Computed values

r2SCAN predicts that orthorhombic actinium niobium oxide (AcNb3O9) [P2_12_12_1, no. 19] has a net magnetic moment of 0.00 μB per formula unit.
PBE gives rhombohedral cadmium platinum fluoride (CdPtF6) [R-3, no. 148] a net magnetic moment of 0.00 μB per formula unit.
r2SCAN gives SrAlSi2 [P-3m1] a net magnetic moment of 0.00 μB per formula unit.
r2SCAN gives orthorhombic dysprosium gallium oxide (Dy3GaO6) [Cmc2_1, no. 36] (remark: 4f moments left out) a net magnetic moment of 0.00 μB per formula unit.